Calculated properties

ZnPI (Cmcm) by HSE06+D3(BJ) -> lowest Γ-point phonon frequency excluding acoustic modes (imaginary reported as negative) 29.35 cm-1
CaCo2P2 (I4/mmm) by BEEF-vdW -> lowest Γ-point phonon frequency excluding acoustic modes (imaginary reported as negative) 190.2 cm-1
YPd2Al (P63/mmc), at 9 GPa by HSE12 -> lowest Γ-point phonon frequency excluding acoustic modes (imaginary reported as negative) 82.97 cm-1
RbY2InS4 (P-6m2) by r2SCAN meta-GGA -> lowest Γ-point phonon frequency excluding acoustic modes (imaginary reported as negative) 35.75 cm-1, relative permittivity εr (electronic contribution, averaged over directions) 5.678, directionally averaged long-wavelength refractive index 2.383, optical anisotropy Δn (ne − no) -0.147
TaCoAl (Imma) by HSE06 hybrid DFT -> lowest Γ-point phonon frequency excluding acoustic modes (imaginary reported as negative) 54.46 cm-1
aluminum monoxycarbide (R-3m) by HSE06 hybrid DFT -> lowest Γ-point phonon frequency excluding acoustic modes (imaginary reported as negative) 154.2 cm-1
ZrOHI (R-3m), at 4 GPa by HSE06+D3(BJ) -> lowest Γ-point phonon frequency excluding acoustic modes (imaginary reported as negative) 69.61 cm-1
ordered K0.5Na0.5TlSi (P4mm) by PET-OMat-S (machine-learned potential) -> lowest Γ-point phonon frequency excluding acoustic modes (imaginary reported as negative) 58.14 cm-1